Simulation summary

## Ge<sub>3</sub>Si (Cm)
GFN1-xTB (tight binding) results
unit-cell volume (16 atoms): 379.5 Å³

## MnScN2 (P21/c)
hybrid DFT (HSE06) results
unit-cell volume: 167.8 Å³
number of formula units Z: 4
volume per atom: 10.49 Å³

## In2Ga3AsSb4 (R3m)
DFT (LDA) results
unit-cell volume (hexagonal axes, 30 atoms): 868.3 Å³
volume per atom: 28.94 Å³

## tantalum pentoxide (Cmmm)
DFT-PBEsol results
unit-cell volume (14 atoms): 193.2 Å³
volume per atom: 13.80 Å³

## SrAl<sub>2</sub>O(BO<sub>3</sub>)<sub>2</sub> (P2<sub>1</sub>/m)
DFT (r2SCAN) results
unit-cell volume (Z = 2): 288.0 Å³

## Hf<sub>4</sub>FeCu<sub>3</sub> (Pmmm)
DFT-PBEsol results
unit-cell volume (Z = 1): 127.2 Å³

## LuAlNb<sub>2</sub>O<sub>8</sub> (Cm)
MACE-MPA-0 (machine-learned potential) results
unit-cell volume: 331.6 Å³
number of atoms in the cell: 24

## InZnH<sub>3</sub> (Pm-3m)
DFT-PBE results
unit-cell volume (5 atoms): 57.80 Å³
volume per atom: 11.56 Å³